First-principles data

When orthorhombic Ti3C2N (space group No. 71) is calculated with r2SCAN, the net magnetic moment μ is 0.00 μB per atom.
When Sr2AuGa3 (space group P-6m2) is calculated with r2SCAN, the plasma frequency is 4.23 eV, the rms Fermi velocity ⟨v_F²⟩^(1/2) is 5.12 ×10⁵ m/s, the figure of merit ρ_0λ is 16.6 ×10⁻¹⁶ Ω m², the minimum plasma energy ħω_p is 2.76 eV, the ħω_p (max) is 4.80 eV and the figure of merit ρλ along the optimal transport axis is 13.9 ×10⁻¹⁶ Ω m².